La2ZrN3 (space group P-3m1) | r2SCAN | density 7.18 g/cm³ | energy above competing phases 50 meV/atom | cohesive energy 6.29 eV/atom | states at Fermi level 0.23 per eV per atom
LaPtO (space group Cmcm) | LDA | density 10.40 g/cm³ | energy above competing phases 305 meV/atom | states at Fermi level 0.13 per eV per atom
MoP (space group P-6m2, no. 187) | r2SCAN | density 7.31 g/cm³ | cohesive energy 5.21 eV/atom | states at Fermi level 0.37 per eV per atom [observed: density = 7.34 g/cm³ (hexagonal, 298 K)]
AgIr2O5 (space group Pmma, no. 51) | r2SCAN | density 10.11 g/cm³ | cohesive energy 4.65 eV/atom | states at Fermi level 0.464 per eV per atom